{"formula": "wurtzite GaP", "sg": "P63mc, #186", "xc": "PW91", "unit cell volume [Å³]": 84.93, "number of formula units Z": 2}
{"formula": "Na3In3RhO8", "sg": "R-3m", "xc": "r²SCAN", "conventional cell volume (hexagonal axes) [Å³]": 577.8, "number of formula units Z": 3, "volume per atom [Å³]": 12.84}
{"formula": "HfTiN2", "sg": "R-3m", "xc": "r²SCAN", "volume of the unit cell (hexagonal axes, 12 atoms) [Å³]": 127.3}
{"formula": "TiO2(B)", "sg": "C2/m, #12", "xc": "r²SCAN", "volume of the conventional unit cell [Å³]": 289.0, "number of formula units Z": 8, "volume per atom [Å³]": 12.04}
{"formula": "SrCa3O4", "sg": "I4/mmm", "xc": "r²SCAN", "volume of the conventional unit cell [Å³]": 234.9, "number of atoms in the cell": 16, "volume per atom [Å³]": 14.68}
{"formula": "WRu2Al", "sg": "Fm-3m", "xc": "r²SCAN", "conventional cell volume [Å³]": 226.4, "number of atoms in the cell": 16}
{"formula": "P4O6S4", "sg": "I-4c2", "xc": "r2SCAN+D4", "unit cell volume [Å³]": 1077, "number of formula units Z": 4}
{"formula": "Al8Sb5As3", "sg": "R3, #146", "xc": "AM05", "volume of the unit cell (hexagonal axes, 48 atoms) [Å³]": 1168}
{"formula": "AuCuGe2", "sg": "P-3m1", "xc": "PET-MAD-S 1.6 (machine-learned potential)", "unit cell volume (4 atoms) [Å³]": 69.27}
{"formula": "MgCr2O4", "sg": "Fd-3m", "xc": "r2SCAN+U", "cell volume (Z = 8) [Å³]": 581.3, "volume per atom [Å³]": 10.38}
{"formula": "Cr3Si4", "sg": "I4/mmm", "xc": "r2SCAN+rVV10", "unit-cell volume (Z = 2) [Å³]": 161.5}
{"formula": "intermetallic AgGa6", "sg": "P4/mmm, #123", "xc": "r²SCAN", "conventional cell volume [Å³]": 127.2, "number of atoms in the cell": 7}
{"formula": "intermetallic Pt5In", "sg": "P-62m, #189", "xc": "r2SCAN-L", "volume of the conventional unit cell (Z = 1) [Å³]": 98.32}
{"formula": "barium yttrium copper sulfide (BaYCuS3)", "sg": "Cmcm, #63", "xc": "r²SCAN", "volume of the conventional unit cell [Å³]": 555.6, "number of formula units Z": 4, "volume per atom [Å³]": 23.15}
{"formula": "TeSe", "sg": "P63mc, #186", "xc": "GGA-PBEsol", "volume of the conventional unit cell (Z = 2) [Å³]": 169.9}
{"formula": "Ru3Os6Ga3Al3GeSi8", "sg": "P-1, #2", "xc": "r²SCAN", "volume of the conventional unit cell (48 atoms) [Å³]": 684.5}